First-principles data

| Formula | Space group | Method | Result |
|---|---|---|---|
| As₃B₅N₂ | R3m, No. 160 | HSE | unit cell volume (hexagonal axes) 314.7 Å³; number of formula units Z 3 |
| Cd₃SeTe₄Zn₂ | I4̄m2, No. 119 | PET-OMat-S+D3(BJ) (machine-learned potential) | volume of the unit cell 614.3 Å³; number of atoms in the cell 20; volume per atom 30.72 Å³ |